With HSE06, we obtain for a neutral scandium antisite on the indium site (Sc<sub>In</sub>) in ScZr<sub>9</sub>In<sub>2</sub> (space group P4/mmm) (24-atom cell, chemical potentials of the pure elements) (remark: doubtful: it includes the strain energy of another functional's geometry) an energy of formation of 1.46 eV.
Calculations on Ca2Ge2Bi (space group Cmmm) with r²SCAN+rVV10 yield an average imaginary part of the interband relative permittivity (800–2500 nm) of 17.
Calculations on CrPHS (space group R3m) with r²SCAN+rVV10 yield a d<sub>NN</sub>(P–H) of 1.42 Å, a d<sub>NN</sub>(Cr–P) of 2.26 Å and a d<sub>NN</sub>(Cr–S) of 2.29 Å.
Calculations on T2-phase Nb<sub>5</sub>GeB<sub>2</sub> with r²SCAN yield a reflectance at 450 nm of 47 %, a reflectance at 550 nm of 52 %, a reflectance at 633 nm of 52 % and a reflectance at 650 nm of 53 %.
With r²SCAN, we obtain for Ta<sub>3</sub>Cu (space group Cmmm) an average Bader charge of Ta of 0.22 e and an average Bader charge of Cu of -0.65 e.
Calculations on Ru<sub>3</sub>GaGeAs (space group Amm2) with r²SCAN yield a volume of 13.7 Å³/atom.
With r²SCAN+SOC, we obtain for HfTaSi (space group P4/nmm) a N(E) within ~0.4 eV of E<sub>F</sub> of 0.397 states/eV per atom.
With HSE06, we obtain for LiInTeS4 (space group Imma) a theoretical minimum vertical gap between the valence and conduction bands of 1.80 eV, a theoretical SOC-corrected band gap of 1.24 eV and a theoretical minimum direct band gap with spin-orbit coupling of 1.74 eV.
With LDA, we obtain for a (100) slab of Y<sub>5</sub>SiSe<sub>5</sub> (space group C2/m) (film thickness 12.1 Å) a N(E) within ~0.2 eV of E<sub>F</sub> of 0.295 states/eV per atom.
With r²SCAN with HSE06 band edges, we obtain for nitrogen at the oxygen position (N<sub>O</sub>) in Bi<sub>2</sub>ZnZrO<sub>6</sub> (space group R3) (9b site (0.1, 0.73, 0.28)) a number of unpaired electrons per defect of charge +1 of 0.00, a number of unpaired electrons per defect of charge 0 of 1 and a number of unpaired electrons per defect of charge -1 of 0.00.
With r²SCAN+rVV10, we obtain for Cs3Pm2YS6 (space group C2/m) an electron effective mass for density of states calculations of 1.2 m_e, a 300 K effective density of conduction-band states N<sub>C</sub> of 3.3e+19 cm^-3, an energy of the next conduction band above the lowest one of 0.54 eV, an effective hole mass of 1.1 m_e, a hole density-of-states effective mass of 1.9 m_e and an effective density of states in the valence band at 300 K of 6.8e+19 cm^-3.
With r²SCAN, we obtain for CaAg<sub>2</sub>SnSe<sub>4</sub> (space group Imma) a mean Bader basin volume V<sub>Bader</sub> of Ag of 19.7 Å^3, a mean Bader basin volume V<sub>Bader</sub> of Ca of 13.4 Å^3, a mean Bader basin volume V<sub>Bader</sub> of Sn of 18.8 Å^3 and a mean Bader basin volume V<sub>Bader</sub> of Se of 28.9 Å^3.